Calculated properties

Within r2SCAN, trigonal Mg2Li2Sr3P4 (#164) (remark: without LO-TO splitting) is found to have a highest-frequency Γ mode without LO–TO splitting of 421 cm-1.
Within r2SCAN shifted to the HSE06 gap, β-TaLi3O4 (#15) is found to have an optical absorption edge at 1 μm⁻¹ (direct transitions only) of 6.42 eV, a theoretical absorption onset energy minus bandgap of 0.17 eV, an optical absorption edge at 10 μm⁻¹ (direct transitions only) of 6.56 eV, a direct optical absorption coefficient α at λ = 589 nm of 0.00 per μm and an ideal solar cell efficiency for a 0.5 μm thick absorber with direct absorption only of 0.0 %.
Holes in Pb3ZrTi2O9 (Cm) was studied in HSE06 + SOC, where its thermoelectric power at 900 K and a carrier density of 1e+18 cm⁻³ equals 632 μV K⁻¹, its thermoelectric power at 900 K and a carrier density of 1e+19 cm⁻³ equals 434 μV K⁻¹, its thermoelectric power at 900 K and a carrier density of 1e+20 cm⁻³ equals 241 μV K⁻¹ and its thermoelectric power at 900 K and a carrier density of 1e+21 cm⁻³ equals 81 μV K⁻¹.
Within r2SCAN, an orthorhombic AlY2Ge3(211) slab (#62) is found to have a surface formation energy of 0.90 J/m².
Within r2SCAN+rVV10 with HSE06 band edges, interstitial titanium (Ti(i)) in α-TiNI (#59) (at the chemical potentials of the host's decomposition phases) (remark: further charges may be stable) is found to have a ΔE_f(q = 0) with the Fermi energy at the VBM of 2.29 eV.
Within HSE06 + SOC, electrons in tetragonal In2MgGeN4 (#121) is found to have a thermoelectric power at 600 K and a carrier density of 1e+18 cm⁻³ of -358 μV K⁻¹, a thermoelectric power at 600 K and a carrier density of 1e+19 cm⁻³ of -174 μV K⁻¹ and a thermoelectric power at 600 K and a carrier density of 1e+20 cm⁻³ of -54 μV K⁻¹.
Within r2SCAN, orthorhombic Zn6LaSr5 (#65) is found to have a volume of 28.7 Å³ per atom.
Within r2SCAN, rhombohedral TlIO3 (#160) (remark: without LO-TO splitting) is found to have a highest-frequency Γ mode without LO–TO splitting of 748 cm-1.
Within PBE0, of the electrons alone, at long wavelengths, orthorhombic TiZnRbOF5 (#74) is found to have a Δn of 0.312 and a refr. index of 1.605.
rhombohedral CrNaSe2 (#166) was studied in r2SCAN and HSE06, where its ω_LO,max equals 283 cm-1.
A nitrogen substitutional on oxygen (N(O)) in orthorhombic YBO2Se (#36) (4a (0, 0.03, 0.08)) was studied in HSE06, where its acceptor ionization energy (1−/0) equals 0.12 eV and its (1−/0) defect level below the bottom of the conduction band equals 3.16 eV.
rhombohedral WAc2NaO6 (#148) was studied in r2SCAN+U, where its m_e* (∥ ab) equals 3.7 m0 and its electron m* (∥ c) equals 2.7 m0.